Calculated properties

Formula, Space group, Method, Remark, Result
CsNaLaRuO6, F-43m, WC, -, N(E) within ~0.4 eV of EF 0.490 states/eV per atom
"Ni2Si on Si(110), with segregated Bi", -, r2SCAN with HSE06 band edges, this method failed its lab check, n-type barrier height 0.34 eV; p-type barrier height 0.78 eV